Simulation summary

r2SCAN+SOC gives tetragonal FeCo$_{2}$ (I4/mmm) an orbital moments (spins along c, Co) of 0.061 μB and an orbital moments (spins along a, Co) of 0.065 μB.
r2SCAN+rVV10 predicts that ScGe(010) on top of TiC(100) has a work of separation of 1.92 J/m², a shortest distance across of 2.01 Å and a contact potential of -1.66 eV.
r²SCAN predicts that CuAu3Zn6 (P21/m) has a mean Bader basin volume (Cu) of 12.9 Å³, a mean Bader basin volume (Au) of 20.1 Å³ and a mean Bader basin volume (Zn) of 12.3 Å³.
PBEsol gives ZnHg4STe4 (Imm2) a lowest optical phonon at the zone centre (negative if imaginary) of 13.36 cm⁻¹.
r2SCAN+U gives triclinic ZnV$_{2}$O$_{4}$ (P1) an effective density of valence states at 300 K of 2.9e+20 per cm³, a distance to the next valence band of its spin of 0.05 eV and a distance to the valence top of the other spin of 0.13 eV.
r²SCAN gives rhombohedral Ca$_{3}$SeO$_{6}$ (R$\bar{3}$) an electron density of states mass of 0.79 m_e, an effective density of conduction states at 300 K of 1.8e+19 per cm³, a distance to the next conduction band of 0.49 eV, a hole mass of 4.4 m_e, a hole density of states mass of 10 m_e and an effective density of valence states at 300 K of 8.2e+20 per cm³.
r2SCAN with HSE06 band edges predicts that Al$_\text{i}$ in cubic Bi$_{3}$Al$_{5}$O$_{12}$ (Ia$\bar{3}$d) (under the most favorable growth conditions for the defect) (remark: further charges may be stable) has a formation energy with Fermi level at valence band top (charge +3) of -1.25 eV, a formation energy with Fermi level at valence band top (charge +2) of 1.91 eV and a formation energy with Fermi level at valence band top (charge +1) of 4.88 eV.
r²SCAN predicts that triclinic LiAlSnF$_{8}$ (P$\bar{1}$) has a volume of 14.4 Å³/atom.
r2SCAN and r2SCAN+rVV10 predicts that CdInPSe (R3m) (remark: signs depend on the cell's orientation) has an electrons' part of the Pockels coefficient (r33) of -4.42 pm/V, an electrons' part of the Pockels coefficient (r22) of 2.84 pm/V, an electrons' part of the Pockels coefficient (r51) of 1.90 pm/V and an electrons' part of the Pockels coefficient (r13) of 1.87 pm/V.
PBEsol gives trigonal Hf$_{3}$ZrSb$_{2}$As$_{2}$ (P$\bar{3}$m1) (remark: doubtful: the average over energy may be far from the value at the Fermi level itself, and can even change the other way) a density of states within about 0.4 eV of the Fermi level of 0.269 states/eV per atom.
r2SCAN+rVV10 gives triclinic C$_{16}$H$_{12}$CdN$_{10}$O$_{6}$ (P$\bar{1}$) a gap slope with pressure of -59.5 meV/GPa, a calculated gap slope with log volume of 0.85 eV, a calculated least direct gap slope with log volume of 0.60 eV and a hydrostatic bulk modulus of 14.3 GPa.
r2SCAN+SOC gives electron transport in tetragonal YBi(PO$_{4}$)$_{2}$ (I$\bar{4}$m2) a Seebeck coefficient at 600 K (doping 1e+18 per cm³) of -722 μV/K, a Seebeck coefficient at 600 K (doping 1e+19 per cm³) of -524 μV/K, a Seebeck coefficient at 600 K (doping 1e+20 per cm³) of -329 μV/K and a Seebeck coefficient at 600 K (doping 1e+21 per cm³) of -154 μV/K.
LDA predicts that trigonal Ti$_{2}$VRh$_{9}$ (P$\bar{3}$m1) has a calculated band gap of 0.00 eV.
r2SCAN+rVV10 gives monoclinic C$_{9}$H$_{9}$F$_{3}$N$_{2}$O$_{3}$S (P2$_{1}$) a nearest neighbours (C–S) of 1.80 Å.
r²SCAN gives Ni2CuSi4 (R-3m) a resistivity times mean free path along worst axis of 32.3 ×10⁻¹⁶ Ω m².
HSE06 gives Va$_\text{Se}^{×}$ in cubic ordered Mg$_{0.75}$Zn$_{0.25}$Se (P$\bar{4}$3m) (Se-rich) a formation energy of 4.26 eV.
r2SCAN+rVV10 predicts that orthorhombic Cu$_{2}$ZnSiTe$_{2}$S$_{2}$ (Fmm2) has a density of 5.16 g/cm³, an energy above competing phases of 78 meV/atom and a cohesive energy of 3.61 eV/atom.
r²SCAN gives monoclinic Sr$_{3}$Ni$_{2}$GeSi$_{3}$O$_{15}$ (Cc) a density of 4.70 g/cm³, a cohesive energy of 5.53 eV/atom and a states at Fermi level of 0.044 per eV per atom.
BEEF-vdW predicts that monoclinic Ta$_{5}$W$_{3}$N$_{6}$ (C2/m) has a volume of 11.6 Å³/atom.
r2SCAN+U gives triclinic Cu$_{2}$FeSbO$_{6}$ (P1) a net magnetic moment of 0.00 μB/atom.
HSE06+SOC predicts that antiperovskite Y$_{3}$AlC has a undoped Seebeck coefficient (300 K) of -32 μV/K, a undoped Seebeck coefficient (600 K) of -30 μV/K and a undoped Seebeck coefficient (900 K) of -23 μV/K.
r2SCAN+rVV10 predicts that Y6SbS4 (Cmcm) has a density of 5.12 g/cm³, an energy above competing phases of 9 meV/atom, a cohesive energy of 5.69 eV/atom and a states at Fermi level of 0.56 per eV per atom.
r2SCAN+rVV10 gives a (010) slab of orthorhombic rubidium calcium bromide (Pnma) (Br termination above Ca, from the bulk band edges) a surface ionization energy of 6.95 eV.
r2SCAN shifted to the HSE06 gap gives cubic dibarium silicide (Fm$\bar{3}$m) a refractive index at long wavelengths of 4.04, an electronic permittivity of 16.3, a refractive index at 589 nm of 3.39, an onset of direct absorption at 1 per μm of 0.40 eV, a calculated onset above band gap of 0.01 eV and an onset of direct absorption at 10 per μm of 0.72 eV.